DFT results

Cd₂AuAlSe₄ in I4̄2m was studied in r2SCAN+rVV10, where its net moment equals 0.00 μB/formula unit.
cubic pyrochlore Sc₂Ge₂O₇ was studied in HSEsol, where its net moment equals 0.00 μB/formula unit.
Within r2SCAN+rVV10, Cd₉O₂S₇ in P4̄m2 is found to have a net moment of 0.00 μB/formula unit.
Within r2SCAN meta-GGA, V₂Ni₈Pd in P1̄ is found to have a net moment of 0.00 μB/formula unit.